At the DFT-LDA level, BiLi₂F₅ (space group I4/m) (remark: doubtful: the cell may not be fully relaxed) shows a volume of the unit cell of 238.9 Å³ and a number of formula units Z of 2.
According to r2SCAN meta-GGA, CuSm₂RbSe₄ (space group Cmcm) has a volume of the unit cell (Z = 4) of 881.0 Å³ and a volume per atom of 27.53 Å³.
According to SevenNet-l3i5 (machine-learned potential), TiSn2SiO8 (space group P3m1) has a volume of the unit cell of 298.8 Å³ and a number of atoms in the cell of 12.
According to LAK, TiZrN₂ (space group P4/mmm) has a volume of the unit cell of 44.90 Å³, a number of formula units Z of 1 and a volume per atom of 11.22 Å³.